First-principles data

compound  space group  case  functional  remark  electron effective mass m* [mₑ]  observed
melilite-type Ca2Ge2MgO7  -  -  r2SCAN  -  0.45  -
orthorhombic C4H11ClSi  Pna2_1, No. 33  -  r2SCAN+rVV10  -  1.50  -
Mg5FeCl12  C2/m  -  r2SCAN+U+rVV10  -  11.00  -
rhombohedral Hf3S5Se  R3, No. 146  -  rev-vdW-DF2  -  0.57  -
monoclinic potassium protactinium neptunium nitride (K3Pa2NpN6)  C2/m, No. 12  -  r2SCAN  -  14.00  -
monoclinic Br4I2K2U  C2/m, No. 12  -  r2SCAN+U  -  18.00  -
CsB3O3F2(OH)2  P21/c  -  r2SCAN  -  0.58  -
TlPbBr3  Pm-3m  -  r2SCAN  -  0.61  -
monoclinic chromium tin fluoride (CrSn2F6)  C2/c, No. 15  -  r2SCAN+U+rVV10  -  2.80  -
LaAlSiO  P63mc  at 7.5 GPa  mTASK  -  0.28  -
Sr2La2NaLiS2Se4  Amm2  -  PBEsol  -  0.55  -
monoclinic rubidium cerium scandium sulfide (Rb3Ce2ScS6)  C2/m, No. 12  -  r2SCAN+rVV10  -  0.91  -
cubic Hf-Au-In compound HfAuIn  F-43m, No. 216  -  PBEsol  -  0.30  -
triclinic C15H10ClNO4S  P-1, No. 2  -  r2SCAN+rVV10  -  2.40  -
Mg4SnSe5  Immm  -  PBEsol+D3(BJ)  -  0.30  -
hexagonal Al3Ge2KO9  P6_3/mmc, No. 194  -  r2SCAN  -  0.47  -
hexagonal molybdenum telluride (MoTe2)  P-6m2, No. 187  atomically thin sheet, layer count 2  r2SCAN+rVV10  doubtful  0.53  -
tetragonal rubidium magnesium chloride (Rb2MgCl4)  I4/mmm, No. 139  -  r2SCAN+rVV10  -  0.42  -
BaLa2TiO6  C2/m  -  r2SCAN  -  1.40  -
cubic Ti-Ru-Al compound TiRuAl2  F-43m, No. 216  -  r2SCAN  -  0.50  -
rhombohedral O6SiSnZn2  R3, No. 146  -  r2SCAN  -  0.28  -
CuZnInSe3  Cm  -  TASK  -  0.12  -
C8H6BrIN2O3  P-1  -  r2SCAN+rVV10  -  3.60  -
triclinic C8H14CdO12  P-1, No. 2  -  r2SCAN+rVV10  -  6.80  -
La2O(CN2)2  C2/c  -  r2SCAN  -  1.70  -
MgGeO3  R3  -  PBEsol  -  0.31  -
Ba3Al2P4  C2/c  -  r2SCAN+rVV10  -  1.20  -
hexagonal calcium lithium arsenide (CaLiAs)  P-6m2, No. 187  -  r2SCAN  -  0.61  -
monoclinic AsS2  C2, No. 5  -  r2SCAN+rVV10  -  1.20  -
trigonal cadmium sulfide (CdS)  P3m1, No. 156  -  HISS+SOC  -  0.19  CdS (phase not stated): electron mass = 0.21 m_e (weighted average over directions)
monoclinic As2O7VZn  P2_1/c, No. 14  -  r2SCAN+U  -  9.50  -
BSiSbN4  R3  -  PBEsol  -  0.68  -